Simulation summary

Task: estimate the DFT-r2SCAN result for InAl3N3P (Pm) (-0.75% biaxial strain in the (001) plane).
Answer: strain energy 1.560 meV atom⁻¹ and avg. in-plane stress (+ = tension) -2.298 GPa

Q: What does r2SCAN with HSE06 band edges give for the V<sub>Na</sub> defect in Na<sub>4</sub>Pt<sub>3</sub>TiO<sub>8</sub> (C2/m) (Wyckoff position 4f (0.25, 0.25, 0.5)) (remark: further charges may be stable)?
A: The number of unpaired electrons in the 0 charge state is 1 and the number of unpaired electrons in the -1 charge state is 0.00.

Task: estimate the DFT-r2SCAN result for PtCuIn (P4/nmm).
Answer: lightness (L*) 85, a* value 1, b* coordinate in CIELAB colour space 10 and C* (CIELAB color) 10

Task: estimate the DFT-r2SCAN result for BiGa2S4 (P4/nnc).
Answer: maximum phonon frequency 400 cm^-1, mean vibrational frequency 204 cm^-1, Debye temp. (from avg. phonon frequency) 391 K, maximum phonon gap 52 cm^-1, energy of zero-point lattice vibrations 37.9 meV atom⁻¹ and constant-volume specific heat capacity at 298 K 0.332 kJ/(kg K)

Q: What does DFT-r2SCAN give for Pd2GaSi (P21)?
A: The net spin moment is 0.00 μ_B/atom.

Task: estimate the HSE06 with spin–orbit coupling result for p-type carriers in SbAsTe<sub>3</sub> (C2/m).
Answer: thermopower at 600 K for a doping level of 1e+18 cm⁻³ 111 μV K⁻¹, thermopower at 600 K for a doping level of 1e+19 cm⁻³ 305 μV K⁻¹, thermopower at 600 K for a doping level of 1e+20 cm⁻³ 170 μV K⁻¹ and thermopower at 600 K for a doping level of 1e+21 cm⁻³ 92 μV K⁻¹

Q: What does DFT-r2SCAN give for Ba7CuRu16O48 (Cm)?
A: The net spin moment is 0.01 μ_B/atom.

Task: estimate the DFT-r2SCAN result for La<sub>4</sub>PdAg<sub>3</sub> (Pmm2).
Answer: C<sub>11</sub> 61.3 GPa, C<sub>12</sub> 42.8 GPa, C<sub>13</sub> 51.1 GPa, C<sub>22</sub> 75.1 GPa, C<sub>23</sub> 49.4 GPa and C<sub>33</sub> 73.6 GPa

Task: estimate the r2SCAN shifted to the HSE06 gap with spin–orbit coupling result for Bi<sub>2</sub>Se<sub>2</sub>S (Pnma).
Answer: long-wavelength index of refraction 4.03, electronic dielectric constant 16.3, refractive index at a wavelength of 589 nm 5.07, birefringence Δn at long wavelengths 0.406, Δn(589 nm) 0.262 and optical absorption edge at 1 μm⁻¹ (direct transitions only) 1.12 eV

Task: estimate the r2SCAN+rVV10 result for Rb<sub>2</sub>PtTeS (Imm2).
Answer: energy separation between the two highest valence bands 0.38 eV

Q: What does DFT-r2SCAN give for Y<sub>3</sub>RuIn<sub>5</sub> (P-62m)?
A: The λ at the reflectance dip is 460 nm and the dip reflectivity R<sub>dip</sub> is 47 %.

Q: What does DFT-r2SCAN give for rhombohedral lanthanum aluminate?
A: The hole self-trapping energy is 0.36 eV and the position of the hole polaron level relative to the valence band edge is 1.24 eV.

Task: estimate the DFT-r2SCAN result for the Sc<sub>3</sub>Si<sub>5</sub>(20-21) surface (P-62m).
Answer: surface energy σ 1.17 J/m2

Q: What does HSE06 with spin–orbit coupling give for negative charge carriers (e⁻) in indium oxide (Pnma)?
A: The maximum PF/τ at 300 K is 1.7 ×10¹⁰ W/(m K² s), the maximum PF/τ at 600 K is 4.6 ×10¹⁰ W/(m K² s) and the maximum PF/τ at 900 K is 8.5 ×10¹⁰ W/(m K² s).

Task: estimate the r2SCAN+rVV10 result for amorphous Zr–Y–O (18.8 at.% Zr, 17.4 at.% Y and 63.8 at.% O) (remark: a learned potential made the glass).
Answer: ρ 5.26 g cm⁻³

Task: estimate the DFT-r2SCAN result for Mg<sub>2</sub>Ag<sub>3</sub> (I4/mmm).
Answer: cell volume per atom 17.8 Å³/atom